Computed values

Within r²SCAN with HSE06 band edges, a vacancy on the vanadium sublattice in V2Te2O9 (P2_1/c) (4e position (0.29, 0.54, 0.26), grown under conditions most conducive to this defect) is found to have a formation energy (charge -5, Fermi level at VBM) of 15.55 eV.
Mg4Pd5In (P4/mmm) was studied in r²SCAN, where its shear modulus G equals 23.2 GPa, its Young's modulus equals 65.0 GPa, its Poisson's ratio (μ) equals 0.40, its ρ_calc equals 7.69 g/cc, its incompressibility K equals 108 GPa and its A_U equals 32.
Within r²SCAN+rVV10 with HSE06 band edges, a Hf3Ge (100) (P4_2/n) contact on Lu2WO6 (100) (P2/c) (remark: this method failed a lab check: a barrier's change between two metals on one substrate) is found to have a Schottky barrier Φ_n of 0.45 eV and a Schottky barrier Φ_p of 4.29 eV.
YPd3Cu2 (P6/mmm) was studied in r²SCAN, where its average Bader volume of Y equals 16.1 Å³, its average Bader volume of Pd equals 18.9 Å³ and its average Bader volume of Cu equals 13.3 Å³.
Within r²SCAN+rVV10, the HfSi (210) (Pnma)/Ga2O3 (01-12) (R-3c) interface is found to have a closest atomic contact across the interface of 2.15 Å and an interface dipole (ID) of 0.36 eV.
Within r²SCAN+rVV10 with HSE06 band edges, Cl vacancy in C21H14BrClN2 (P-1) (remark: further charges may be stable) is found to have an E(0/−1) - E_VBM of 3.38 eV and an E_CBM - E(0/−1) of 0.63 eV.
AgInW2O8(100) (P2/c) (outermost layer a half layer of Ag, subsurface O, from the bulk band edges) was studied in HSE06, where its E_vac − E_CBM equals 2.01 eV.
Within r²SCAN+U, β-NaFeO2 is found to have an average Bader volume of Na of 8.9 Å³, an average Bader volume of Fe of 10.0 Å³ and an average Bader volume of O of 17.7 Å³.
LaAuGaAl2 (Imm2) was studied in r²SCAN, where its stiffness coefficient c11 equals 144 GPa, its stiffness coefficient c12 equals 47.7 GPa, its stiffness coefficient c13 equals 71.7 GPa, its stiffness coefficient c22 equals 150 GPa, its stiffness coefficient c23 equals 71.6 GPa and its stiffness coefficient c33 equals 143 GPa.
Within a learned potential, glassy Se0.68Ge0.26Sb0.06 is found to have a volumetric mass density of 4.115 g/cc and a total atomic number density of 31.018 atoms/nm³.
Interstitial F in AlGeAsO6 (Pmn21) was studied in r²SCAN, against HSE06's band edges, where its donor level below the CBM equals 1.49 eV, its deepest defect level measured from the nearest band edge equals 1.49 eV and its energy of the defect's acceptor level (E_VBM = 0) equals 1.93 eV.
Within r²SCAN, HfTi3Si2(110) (Fmm2) is found to have a WF of 3.59 eV.
FrCuThS3 (Cmcm) was studied in r²SCAN+rVV10, where its hole effective mass along a equals 1.1 m_e, its hole eff. mass (c direction) equals 3.2 m_e and its effective mass of holes in the b direction equals 5.3 m_e.
The Mössbauer hyperfine parameters of 193Ir in ZrTaNbIr (F-43m) was studied in r²SCAN, where its δ_IS (Ir, rel. to Ir metal) equals 1.29 mm/s and its Mössbauer quadrupole splitting of iridium equals 0.00 mm/s.
Within r²SCAN, Hf2CuC (Cmcm) is found to have a spectral reflectance R(λ) at 450 nm of 41 %, a spectral reflectance R(λ) at 550 nm of 48 %, a spectral reflectance R(λ) at 633 nm of 50 % and a spectral reflectance R(λ) at 650 nm of 51 %.
Within r²SCAN, Cu3ZnGe (P-1) is found to have a zinc electric field gradient (V_zz) of -3.47 ×10²¹ V/m², an EFG asymmetry parameter η at the Zn site of 0.21, an abs(C_Q) for Zn of 10.2 MHz, a highest NQR transition frequency for Zn of 3.05 MHz, a germanium electric field gradient (V_zz) of 5.75 ×10²¹ V/m² and an EFG asymmetry parameter η at the Ge site of 0.77.